Pr2NiMnO6 double perovskite was studied in r2SCAN+U, where its degree of cancellation of the positive thermal expansivity contribution by negative-γ phonon modes at T = 300 K (Hubbard-corrected r2SCAN) equals 0.00 % and its average linear thermal expansion coefficient at 300 K from r2SCAN+U in the full quasi-harmonic approximation equals 7.3 10⁻⁶/K.